Calculated properties

[MS2] GeSiCSn [R3m] (remark: doubtful: it includes the strain energy of another functional's geometry): E_f = 0.37 eV per atom
[r2SCAN] PbO2 [Pnma]: E_f = -0.90 eV per atom [expt.: PbO2 (tetragonal, P42/mnm): formation enthalpy -274.5 kJ/mol (298 K)]
[HSE06] CsScSe2 [R3m]: E_f = -1.77 eV per atom
[r2SCAN+rVV10] Na2In2GeSe6 [Cc]: E_f = -0.82 eV per atom
[r2SCAN] HfTi6Sn4 [R-3m]: E_f = -0.40 eV per atom
[r2SCAN] MnCo2 [P-3m1]: E_f = -0.04 eV per atom
[LDA] TaCuAgAl [F-43m]: E_f = 0.18 eV per atom
[TPSS] SrMg2Au2Al2 [R-3m]: E_f = -0.41 eV per atom
[r2SCAN+D4] BaGaAlS4 [P4/nbm]: E_f = -1.63 eV per atom
[r2SCAN+rVV10] Ba3PI2 [C2/m]: E_f = -1.69 eV per atom
[PBEsol] YRuIn5 [P4/mmm]: E_f = -0.33 eV per atom
[r2SCAN] La2Ni2In [Pbam]: E_f = -0.45 eV per atom
[SevenNet-0 (machine-learned potential)] AlPt2In [Cmcm]: E_f = -0.72 eV per atom
[r2SCAN+rVV10] NaHfTe2 [P-3m1]: E_f = -1.00 eV per atom
[r2SCAN+U] CrVO4-type VPO4: E_f = -2.57 eV per atom
[r2SCAN] CaPdSn2 [Cmcm]: E_f = -0.69 eV per atom
[r2SCAN] RhAu7 [Fm-3m]: E_f = 0.07 eV per atom
[HSE06] EuMnO3 [Pnma]: E_f = -2.48 eV per atom
[r2SCAN] Th3Cd2C [Cmmm]: E_f = -0.29 eV per atom
[PBE] Mg2BeCo5B2 [P4/mbm]: E_f = -0.24 eV per atom
[r2SCAN] Mn3Ni [P6_3/mmc]: E_f = -0.12 eV per atom
[SCAN+rVV10] ThTlInF6 [P-6]: E_f = -3.31 eV per atom
[HSE06] GaSnSbTe4 [R3m] (remark: doubtful: it includes the strain energy of another functional's geometry): E_f = -0.18 eV per atom
[r2SCAN] La2Mg2Co15 [R-3m]: E_f = 0.06 eV per atom